Simulation summary

EAM (force field) run on Ta₄Cu₂Ni (No. 65) finished: volume of the unit cell (Z = 2) = 212.1 Å³, volume per atom = 15.15 Å³
DFT-r2SCAN run on Ba₂SrInGaSn₂ (No. 1) finished: volume of the unit cell = 495.9 Å³, number of formula units Z = 2
DFT-r2SCAN run on In₃Al₂P₂Sb₃ (No. 160) finished: volume of the unit cell (hexagonal axes, 30 atoms) = 869.2 Å³
r2SCAN+U run on Ba₆Mo₃O₁₄ (No. 143) finished: volume of the unit cell (23 atoms) = 420.2 Å³